Simulation summary

- Ni2PtF8 [C2/m], (100) surface, 9.2 Å film: PBEsol (remark: not the ground state) E_vac − E_CBM 6.64 eV
- Y(SeO3)F(100) [P2_1/m], F-terminated, with Se beneath, from the bulk band edges: HSE06 E_vac − E_CBM 3.02 eV
- Mg2Cd3S4Se [R3m], (11-20) surface, 6.2 Å film: HSE12s E_vac − E_CBM 3.44 eV
- Cu4CdZnSn2S8(102) [P-42m], Cu2CdSnS4-terminated, with S beneath, from the bulk band edges: r2SCAN E_vac − E_CBM 5.13 eV
- GeSb4Se7(0001) [P-3m1], Se-terminated, with Sb, Se and Sb beneath, from the bulk band edges: r2SCAN+rVV10 E_vac − E_CBM 4.85 eV
- MnHP2O7 (manganese(III) hydrogen pyrophosphate) [P2_1/c], (001) slab, Mn-terminated, with HO4 beneath, from the bulk band edges: HSE06 E_vac − E_CBM 5.26 eV
- AgCuAl2Se4(001) [I-42m], terminated by Ag (out of AgCu), with 2 Se beneath, from the bulk band edges: r2SCAN E_vac − E_CBM 3.47 eV
- Pb4O2SBr2(010) [C2/m], 4.1 Å film: PBEsol E_vac − E_CBM 2.93 eV
- Ba2IrO5(001) [Pnma], Ba-terminated, with O beneath, from the bulk band edges: r2SCAN E_vac − E_CBM 2.63 eV
- Ag2HgSiS4(120) [Pmn2_1], Ag-terminated, with S, Hg (out of HgS), S (out of HgS) and S beneath, from the bulk band edges: r2SCAN E_vac − E_CBM 4.55 eV
- MgZnO2(100) [P-4m2], 11.3 Å film: HSE06 E_vac − E_CBM 3.04 eV
- luzonite-type InGa3N4(110), N-terminated, with 2 Ga beneath, from the bulk band edges: r2SCAN E_vac − E_CBM 4.73 eV
- Gd5Y3O12 [I212121], (011) surface, ending in GdO2 over Y2O2, from the bulk band edges: r2SCAN E_vac − E_CBM 0.93 eV
- CsMgH3(10-11) [R-3m], terminated by a half-occupied layer of CsH, with Cs beneath, from the bulk band edges: HSE06 E_vac − E_CBM 0.51 eV
- chalcopyrite CuGaTe2 [I-42d], (101) surface, ending in Cu over Te, from the bulk band edges: HSE06 E_vac − E_CBM 3.72 eV
- Cs2DyCl5(100) [Pnma], terminated by 2 Cl, with Cs, Cl, Dy and Cs beneath, from the bulk band edges: HSE06 (remark: 4f levels left out) E_vac − E_CBM 1.74 eV
- Sr3AsN [Pnma], (121) surface, ending in 4 Sr over Sr, from the bulk band edges: HSE06 (remark: The ionisation energy lies outside the usual range, so it may be wrong) E_vac − E_CBM 0.34 eV
- Hf3TiS8, sheet, on the lattice of Hf3TiSe8: r2SCAN E_vac − E_CBM 5.67 eV
- InGa3Sb4 [P-43m], (210) surface, ending in half a plane of InGa over Sb, from the bulk band edges: r2SCAN+rVV10 E_vac − E_CBM 4.37 eV
- rhombohedral lanthanum chromite(10-14), O-terminated, with LaCrO beneath, from the bulk band edges: r2SCAN+U E_vac − E_CBM 2.50 eV
- scheelite-type lithium scandium tetrafluoride(112), F-terminated, with F and F beneath, from the bulk band edges: HSE06 E_vac − E_CBM 1.87 eV
- CaB2O4 [Pbcn], (001) surface, ending in O over B, from the bulk band edges: r2SCAN E_vac − E_CBM 0.53 eV
- orthorhombic antimony selenide(100), Se-terminated, with Sb beneath, from the bulk band edges: HSE06 E_vac − E_CBM 4.06 eV; vs measured: Sb2Se3 (Pnma): surface electron affinity = 4.15 eV
- Sn2MoO6 [P42/mnm], (101) surface, ending in O over Sn, O, O and Mo, from the bulk band edges: HSE06 E_vac − E_CBM 3.25 eV
- MgZn3Se3Te(11-20) [P3m1], 10.3 Å film: PBEsol E_vac − E_CBM 3.71 eV
- MgGeAs2 (magnesium germanium arsenide) [I-42d], (101) slab, terminated by a half-occupied layer of As, with Mg beneath, from the bulk band edges: HSE06 E_vac − E_CBM 3.29 eV
- Sr2Cu3O5(001) [Immm], Cu-terminated, with O beneath, from the bulk band edges: HSE06 E_vac − E_CBM 3.41 eV
- AgScSnS4 [Imma], (011) surface, ending in half a plane of Sn over Ag, from the bulk band edges: HSE06 E_vac − E_CBM 5.19 eV
- Ni3Sb4O6F6(100) [I-43m], terminated by a half-occupied layer of O2F2, with 2 Sb beneath, from the bulk band edges: r2SCAN+U E_vac − E_CBM 3.64 eV
- Cs2GeF2Cl4 [I4/mmm], (100) surface, 3.5 Å film: r2SCAN E_vac − E_CBM 2.63 eV
- BaMg2Se3(010) [Immm], BaMg2Se3-terminated, with BaMg2Se3 beneath, from the bulk band edges: r2SCAN+rVV10 E_vac − E_CBM 3.07 eV
- CuAlGeS4(001) [I-4], Ge-terminated, with 2 S beneath, from the bulk band edges: HSE06 E_vac − E_CBM 2.87 eV